| crystal | symmetry | method | remark | result |
|---|---|---|---|---|
| monoclinic SnSr$_3$Ge$_5$P$_6$ | Cm, No. 8 | PET-OMat-S (machine-learned potential) | - | unit cell volume (Z = 2) 705.5 Å³ |
| orthorhombic ordered Zn$_{0.25}$Cd$_{0.25}$Hg$_{0.5}$Se$_{0.25}$Te$_{0.75}$ | Pmm2, No. 25 | PET-OMat-S (machine-learned potential) | - | unit cell volume (8 atoms) 265.3 Å³ |
| Pd5Ni | P4/mmm | PET-OMat-S (machine-learned potential) | - | unit cell volume (Z = 1) 87.63 Å³; volume per atom 14.60 Å³ |
| cubic Sr$_6$SiO$_8$ | Fm-3m, No. 225 | rigid-ion Morse (force field) | - | unit cell volume 1005 Å³; number of atoms in the cell 60 |
| tetragonal Pb$_2$SeTe | P4/mmm, No. 123 | GFN1-xTB (tight binding) | - | unit cell volume 113.2 Å³; number of formula units Z 1 |
| Ni4Pd4CuCd | P4/mmm | r²SCAN | - | unit cell volume 132.9 Å³; number of formula units Z 1; volume per atom 13.29 Å³ |
| ThAu3 | Pmmn | r²SCAN | - | unit cell volume 173.8 Å³; number of atoms in the cell 8 |
| Cs2InRhTe2Se2 | P-3m1 | r²SCAN+rVV10 | - | unit cell volume (8 atoms) 242.2 Å³ |
| rhombohedral Pb$_2$CdAs$_2$ | R-3m, No. 166 | r²SCAN+rVV10 | - | unit cell volume (hexagonal axes, Z = 3) 396.1 Å³ |
| hexagonal TiB$_2$ | - | PET-OMAD-S (machine-learned potential) | - | unit cell volume 25.12 Å³; number of formula units Z 1 |
| hexagonal Sn$_6$Mn$_6$Sm | P6/mmm, No. 191 | GGA-PBE | - | unit cell volume 233.7 Å³; number of atoms in the cell 13 |
| rhombohedral Cd$_4$KAs$_3$ | R-3m, No. 166 | r²SCAN | - | unit cell volume (hexagonal axes) 634.3 Å³; number of formula units Z 3 |
| monoclinic SnZnO$_3$ | C2/m, No. 12 | r²SCAN | - | unit cell volume (Z = 4) 243.9 Å³; volume per atom 12.19 Å³ |
| hexagonal Cu$_4$LaBa | P6/mmm, No. 191 | AM05 | - | unit cell volume 130.8 Å³; number of atoms in the cell 6 |
| MoO | P41 | r²SCAN | - | unit cell volume (32 atoms) 373.8 Å³ |
| C | Fd-3m | PET-MAD-S 1.6 (machine-learned potential) | - | unit cell volume 44.98 Å³; number of atoms in the cell 8; volume per atom 5.622 Å³ |
| cubic In$_2$TlO$_4$ | Fd-3m, No. 227 | r²SCAN | - | unit cell volume (56 atoms) 831.6 Å³; volume per atom 14.85 Å³ |
| tetragonal HgK$_2$Se$_2$ | I4/mmm, No. 139 | r²SCAN | - | unit cell volume 379.5 Å³; number of formula units Z 2 |
| monoclinic Mn$_2$O$_5$S | C2/m, No. 12 | r²SCAN+U | - | unit cell volume 444.5 Å³; number of formula units Z 4 |
| tetragonal Pb$_4$ZnSe$_4$Te | I4mm, No. 107 | GGA-PBEsol | - | unit cell volume (Z = 2) 556.9 Å³; volume per atom 27.84 Å³ |
| CuPt-ordered In$_{0.5}$Ga$_{0.5}$As | - | GGA-PBE | - | unit cell volume (hexagonal axes) 323.7 Å³; number of atoms in the cell 12; volume per atom 26.98 Å³ |
| Ca2Al3Ga5 | Amm2 | PET-OMat-S (machine-learned potential) | - | unit cell volume 421.9 Å³; number of formula units Z 2; volume per atom 21.09 Å³ |
| monoclinic Ta$_7$O$_{19}$B | Pm, No. 6 | HSE | - | unit cell volume (Z = 1) 364.5 Å³; volume per atom 13.50 Å³ |
| La3Ni2N6 | I4/mmm | r²SCAN | not the ground state; doubtful | unit cell volume (22 atoms) 309.3 Å³; volume per atom 14.06 Å³ |
| ottemannite Sn$_2$S$_3$ | Pnma, No. 62 | PET-OMATPES (a learned potential that was trained on r²SCAN), at its own relaxed structure and not DFT's | - | unit cell volume 498.2 Å³; number of atoms in the cell 20; volume per atom 24.91 Å³ |
| monoclinic GeSSe | P2/m, No. 10 | PBE+D3(BJ) | - | unit cell volume (6 atoms) 125.3 Å³ |
| Ta2Mn3Al | P4/mmm | GGA-PBEsol | - | unit cell volume (Z = 1) 80.78 Å³ |
| tetragonal Mn$_8$Si | I4/mmm, No. 139 | r²SCAN | - | unit cell volume (Z = 2) 240.3 Å³; volume per atom 13.35 Å³ |
| orthorhombic InFeNa$_2$O$_4$ | Pmm2, No. 25 | r²SCAN | - | unit cell volume (8 atoms) 115.0 Å³ |
| Sc2ZrTiIn2 | P-3m1 | HSE | - | unit cell volume 131.0 Å³; number of atoms in the cell 6 |
| monoclinic Ba$_3$P$_{14}$ | P2$_1$/c, No. 14 | r²SCAN | - | unit cell volume (Z = 2) 881.6 Å³; volume per atom 25.93 Å³ |
| monoclinic Al$_2$Ag$_2$Se$_3$S | C2, No. 5 | GGA-PBEsol | - | unit cell volume 369.3 Å³; number of formula units Z 2 |